{"formula": "TaPtTl", "sg": "F-43m", "xc": "PET-OMat-S (machine-learned potential)", "volume of the unit cell (12 atoms) [Å³]": 252.6, "volume per atom [Å³]": 21.05}
{"formula": "Ru4Pb3Si", "sg": "R3", "xc": "LAK", "volume of the unit cell (hexagonal axes) [Å³]": 447.3, "number of atoms in the cell": 24, "volume per atom [Å³]": 18.64}
{"formula": "hafnium sulfide HfS", "sg": "Fm3̄m", "xc": "PET-MAD-S 1.6 (machine-learned potential)", "volume of the unit cell (8 atoms) [Å³]": 135.1, "volume per atom [Å³]": 16.89}
{"formula": "AgAsSe₂", "sg": "R3̄m", "xc": "AM05", "volume of the unit cell (hexagonal axes) [Å³]": 247.6, "number of formula units Z": 3}
{"formula": "V2Co3", "sg": "Cmcm", "xc": "HSE06", "volume of the unit cell (Z = 4) [Å³]": 222.0}
{"formula": "yttrium scandium phosphide YScP₂", "sg": "P4/mmm", "xc": "PBEsol", "volume of the unit cell [Å³]": 80.53, "number of atoms in the cell": 4}
{"formula": "cubic double perovskite OsBa₂NaO₆", "xc": "r2SCAN", "volume of the unit cell (Z = 4) [Å³]": 567.2}
{"formula": "NbTaSi₂P₂", "sg": "Pm", "xc": "PBEsol", "remark": "doubtful: the cell's symmetry or starting geometry may have kept it from a lower structure", "volume of the unit cell [Å³]": 194.9, "number of atoms in the cell": 12, "volume per atom [Å³]": 16.24}
{"formula": "SiGe₃N₄O₂", "sg": "P1", "xc": "MACE-MPA-0+D3(BJ) (machine-learned potential)", "volume of the unit cell (10 atoms) [Å³]": 133.7, "volume per atom [Å³]": 13.37}
{"formula": "Dy-Cu-Au compound Dy₂CuAu", "sg": "Fm3̄m", "xc": "HSE06", "volume of the unit cell (16 atoms) [Å³]": 357.7, "volume per atom [Å³]": 22.36}
{"formula": "BiNa₄O₄Cl", "sg": "C2/m", "xc": "HSE06+D3", "volume of the unit cell (Z = 2) [Å³]": 281.6}
{"formula": "CaCl2", "sg": "Fm-3m", "xc": "SevenNet-l3i5 (machine-learned potential)", "volume of the unit cell (Z = 4) [Å³]": 307.0}
{"formula": "Rb2Pd(NO2)2Cl2", "sg": "Cmce", "xc": "r2SCAN", "volume of the unit cell [Å³]": 899.4, "number of atoms in the cell": 44}
{"formula": "TaNbGe", "sg": "I4mm", "xc": "r2SCAN", "volume of the unit cell [Å³]": 102.3, "number of formula units Z": 2}
{"formula": "ilmenite-type TiCoO₃", "xc": "rigid-ion Morse (force field)", "volume of the unit cell (hexagonal axes) [Å³]": 318.0, "number of formula units Z": 6}
{"formula": "Ti2V2C3", "sg": "C2/m", "xc": "r2SCAN", "volume of the unit cell [Å³]": 150.9, "number of formula units Z": 2}